tetragonal WCr$_{2}$PtN [P4/mmm] was studied in HSE03, where its magnetic moment per formula unit equals 0.00 μB. Within r²SCAN, K8Zn4Ge4O15 [P21] is found to have a net moment per formula unit of 0.00 μB. Cu2SeS [P4/nmm] was studied in r²SCAN, where its net magnetic moment per formula unit equals 0.00 μB. Within r²SCAN, KLi2F3 [Immm] is found to have a magnetic moment of 0.00 μB/formula unit.